Simulation summary

At the DFT (r2SCAN) level, TiCoIrAl [Pmmm] (remark: another spin order may be lower) shows a magnetic moment of 1.00 μB/formula unit.

At the DFT (r2SCAN) level, Cu3TaO4 [I-4] shows a magnetic moment of 0.00 μB per formula unit.

According to DFT (r2SCAN), Pr3Pd2Ge3 [Cmcm] (remark: 4f moments left out) has a magnetic moment of 0.00 μB/formula unit.

At the hybrid DFT (HSE06) level, Cs3TaO2(O2)2 [Fmm2] shows a total spin moment per formula unit of 0.00 μB.

According to DFT (PBEsol), Ni2Pd [P-3m1] has a net moment of 1.68 μB/formula unit.

At the SCAN level, Fe3Co2Ni [P4/mmm] shows a total magnetic moment per formula unit of 13.41 μB.

According to r2SCAN+rVV10, KBaAs [F-43m] has a net magnetic moment of 0.00 μB per formula unit.

At the r2SCAN+rVV10 level, Cs2ThBr6 [Fm-3m] shows a net magnetic moment of 0.00 μB per formula unit.